## C<sub>12</sub>H<sub>10</sub>P<sub>2</sub>Te<sub>2</sub> (P1, No. 1)
rVV10 results
volume of the unit cell: 342.1 Å³
number of atoms in the cell: 26

## MnRh (Pm-3m, No. 221)
MACE-MPA-0 (machine-learned potential) results
volume of the unit cell (2 atoms): 28.30 Å³

## LiAg<sub>2</sub>F<sub>4</sub> (I-42m, No. 121)
r2SCAN results
volume of the unit cell: 199.1 Å³
number of formula units Z: 2

## CaHfMoO<sub>6</sub> (F-43m, No. 216)
PBE results
volume of the unit cell: 501.1 Å³
number of formula units Z: 4
volume per atom: 13.92 Å³